First-principles data

formula  symmetry  system  theory  PM-phase electronic gap within DMFT [eV]  largest persistent on-site moment along one axis in the paramagnetic DMFT solution [μ_B]  largest equal-time local moment along one axis in DMFT [μ_B]
monoclinic MnGeO₃  P2₁/c  double counting: following, kelvin: 600  PBEsol+DMFT at 600 K, paramagnetic  3.1  4.8  4.85